DFT results

compound, space group, functional, result
Th2Zn17-type Y2Fe17, -, r²SCAN, cell volume (hexagonal axes) 783.8 Å³; number of formula units Z 3
alpha-YAl3, -, PBE+D3, cell volume (Z = 2) 151.6 Å³
ZnSc3Ru2, "P4/mmm, #123", WC, volume of the conventional unit cell 99.88 Å³; number of formula units Z 1
Cs2Zn2Sb2SeS5, "Cm, #8", PET-MAD-S 1.6 (machine-learned potential), cell volume V 694.7 Å³; number of formula units Z 2
NaCl-type LaS, -, WC, unit cell volume (8 atoms) 196.5 Å³; volume per atom 24.57 Å³
K2CaH4, "I4/mmm, #139", r²SCAN, cell volume (14 atoms) 273.1 Å³
LuScIrPt, "F-43m, #216", PBE, cell volume 296.8 Å³; number of atoms in the cell 16
AgAsF4, Cmmm, PBEsol, conventional cell volume 188.6 Å³; number of atoms in the cell 12
AgCuGa2Se4, "Amm2, #38", r²SCAN, cell volume V 373.2 Å³; number of atoms in the cell 16
Mn6Hg2CN, "P4/mmm, #123", PBE, conventional cell volume 131.3 Å³; number of formula units Z 1
FePd3Ag, "Cmcm, #63", HSE06, volume of the unit cell (20 atoms) 307.5 Å³; volume per atom 15.37 Å³
Cu, -, r²SCAN, volume of the conventional unit cell (4 atoms) 45.94 Å³
Nd2Co2Al, "P4/mbm, #127", r²SCAN, volume of the conventional unit cell 206.1 Å³; number of atoms in the cell 10; volume per atom 20.61 Å³
Fr6Rb2Cu5Ag3, Fmmm, HSE06, cell volume V (Z = 4) 2885 Å³
LiNbSe3, "R3c, #161", HSE06, "volume of the unit cell (hexagonal axes, 30 atoms) 667.0 Å³; volume per atom 22.23 Å³"
Li2In3, I41/amd, r²SCAN, unit-cell volume (Z = 4) 457.4 Å³
cubic BaF2, -, r2SCAN+D3(BJ), conventional cell volume 236.2 Å³; number of formula units Z 4
HoCo6Ge6, "P6/mmm, #191", r²SCAN, cell volume (13 atoms) 172.4 Å³; volume per atom 13.26 Å³
In2Ga2P3As, "P3m1, #156", LDA, unit-cell volume 183.1 Å³; number of atoms in the cell 8; volume per atom 22.89 Å³
La2Pd2Au3, C2/m, r2SCAN+SOC, volume of the unit cell (14 atoms) 301.8 Å³
Rb2NiBr4Cl2, "I4/mmm, #139", r²SCAN, volume of the conventional unit cell (Z = 2) 528.1 Å³
Zn2SSe, "P3m1, #156", r²SCAN, cell volume V 337.8 Å³; number of formula units Z 4
KGaGeSe4, "I-4, #82", r2SCAN+rVV10, unit cell volume 414.8 Å³; number of formula units Z 2
Ba4Ni, "Fdd2, #43", MACE-MPA-0 (machine-learned potential), unit cell volume 2100 Å³; number of atoms in the cell 40; volume per atom 52.50 Å³